First-principles data

At the r2SCAN with HSE06 band edges level, CaAg on BP(001) (remark: this method failed its lab check) shows a barrier height ΦBn of 0.58 eV and a barrier height ΦBp of 1.36 eV. At the r2SCAN with hybrid band edges, after melting in r2SCAN level, the Si/SiO2 interface (remark: this method failed its lab check) shows a conduction-band edge of SiO2 above that of Si of 3.492 eV and a valence-band edge of Si above that of SiO2 of 5.221 eV. In experiments on the interface of Si with SiO2 (amorphous), the valence band offset is 4.6 eV (in size, film). In experiments on the interface of SiO2 with Si, the conduction band offset is 3.1 eV (SiO2's edge is the higher). At the r2SCAN+rVV10 with HSE06 band edges level, Im-3 IrAs3(100) contacted by Fm-3m Ag(100) (remark: this method failed a lab check: a barrier's change between two metals on one substrate) shows a barrier height ΦBn of 1.00 eV and a barrier height ΦBp of -0.27 eV. At the r²SCAN level, substitutional Pd on the Ti site at the TiSi(101)/Si(001) interface (1.69 × 10¹⁴ atoms per square centimeter) (remark: another sort of site lies lower; a lone dopant may differ; an idealized interface; this method failed its lab check) shows an electron barrier height of 0.44 eV and a p-type Schottky barrier height of 0.34 eV. According to r2SCAN+rVV10 with HSE06 band edges, P-4m2 Ga2AsP(001) [zincblende (100)] contacted by Pm-3m LuMg(100) (remark: this method failed a lab check: a barrier's change between two metals on one substrate) has a barrier height ΦBn of 0.84 eV and a barrier height ΦBp of 0.92 eV. At the r2SCAN with HSE06 band edges level, the Ti5Si3/ZnS(110) interface (remark: this method failed a lab check: a barrier's change between two contacts on one III–V crystal; this method failed a lab check: a barrier's change between two nitrides or other such compounds on Si or Ge) shows a barrier height ΦBn of 1.18 eV and a barrier height ΦBp of 2.18 eV. According to r2SCAN+rVV10 with HSE06 band edges, Fm-3m Cs2PtCl6(100) contacted by I4/mmm WSi2(001) (remark: this method failed a lab check: a barrier's change between two metals on one substrate) has a barrier height ΦBn of 1.40 eV and a barrier height ΦBp of 1.76 eV. According to r2SCAN+rVV10 with HSE06 band edges, I-42d CuInTe2(110) contacted by Pm-3n Nb3Te(110) (remark: this method failed a lab check: a barrier's change between two metals on one substrate) has a barrier height ΦBn of 0.51 eV and a barrier height ΦBp of 0.33 eV. At the r2SCAN with HSE06 band edges level, the Zr/Si(111) interface shows a barrier height ΦBn of 0.360 eV and a barrier height ΦBp of 0.759 eV. When Zr on Si is measured, the Schottky barrier for electrons is 0.55 eV (n-type; contact is a silicide of the listed metal) and the Schottky barrier for holes is 0.55 eV ((111) face, p-type, polycrystalline contact, photoresponse). According to r2SCAN+rVV10 with HSE06 band edges, P213 CoSi(100) on Fm-3m LiBr(100) (remark: this method failed a lab check: a barrier's change between two metals on one substrate) has a barrier height ΦBn of 2.59 eV and a barrier height ΦBp of 3.54 eV. According to r2SCAN with hybrid band edges, the 4H-SiC/Hf0.7B0.3O1.85 interface (remark: a learned potential made the glass; this method failed a lab check: barrier for electrons) has a conduction-band edge of Hf0.7B0.3O1.85 above that of 4H-SiC of 1.217 eV. At the r2SCAN+rVV10 with HSE06 band edges level, I-42d ZnSiAs2(100) contacted by Fd-3m MgCu2(100) (remark: this method failed a lab check: a barrier's change between two metals on one substrate) shows a barrier height ΦBn of 1.08 eV and a barrier height ΦBp of 0.61 eV. At the r2SCAN with HSE06 band edges level, the Nb4N5/3C-SiC(110) interface (remark: this method failed its lab check) shows a barrier height ΦBn of 0.43 eV and a barrier height ΦBp of 1.80 eV. According to r2SCAN with HSE06 band edges, the YPb2/SiGe(110) interface (remark: this method failed its lab check) has a barrier height ΦBn of 0.68 eV and a barrier height ΦBp of 0.35 eV. According to r2SCAN+rVV10 with HSE06 band edges, Ru(0001)/SrSnO3(001) (remark: the interface didn't stay intact) has a barrier height ΦBn of 0.25 eV. At the r2SCAN+rVV10 with HSE06 band edges level, P4/nmm BaHfN2(001) contacted by Fm-3m TiN(100) (remark: this method failed a lab check: a barrier's change between two metals on one substrate) shows a barrier height ΦBn of -0.409 eV and a barrier height ΦBp of 2.55 eV. At the r2SCAN+rVV10 with HSE06 band edges level, P2/c YTaO4(001) contacted by Pm-3m Ni3Ge(110) (remark: this method failed a lab check: a barrier's change between two metals on one substrate) shows a barrier height ΦBn of 1.43 eV and a barrier height ΦBp of 4.20 eV. According to r2SCAN+rVV10 with HSE06 band edges, P63/mmc InSe(0001) contacted by I4/mmm In(110) (remark: this method failed a lab check: a barrier's change between two metals on one substrate) has a barrier height ΦBn of -0.142 eV and a barrier height ΦBp of 1.26 eV. According to r2SCAN+rVV10 with HSE06 band edges, Pnma Ca2GeO4(010) contacted by Fm-3m Pd(100) (remark: this method failed a lab check: a barrier's change between two metals on one substrate) has a barrier height ΦBn of 1.96 eV and a barrier height ΦBp of 3.49 eV. According to r2SCAN with HSE06 band edges, the Pt2Si/AlGaAs2(001) interface (remark: this method failed a lab check: a barrier's change between two contacts on one III–V crystal; this method failed a lab check: a barrier's change between two nitrides or other such compounds on Si or Ge) has a barrier height ΦBn of 1.34 eV and a barrier height ΦBp of 0.397 eV. At the r2SCAN+rVV10 with HSE06 band edges level, Cu3Au(111) on Ti-ended PbTiO3(100) (tetragonal perovskite structure) shows a barrier height ΦBn of 0.95 eV. At the r2SCAN with HSE06 band edges level, the Sc/GaN(10-10) interface (remark: this method failed its lab check) shows a barrier height ΦBn of 0.64 eV and a barrier height ΦBp of 2.51 eV. At the r2SCAN with HSE06 band edges level, the MgLa/AlGaAs2(110) interface (remark: this method failed its lab check) shows a barrier height ΦBn of 0.73 eV and a barrier height ΦBp of 1.01 eV. According to r2SCAN with HSE06 band edges, Pd2B on Si(001) (remark: this method failed its lab check) has a barrier height ΦBn of 0.59 eV and a barrier height ΦBp of 0.53 eV.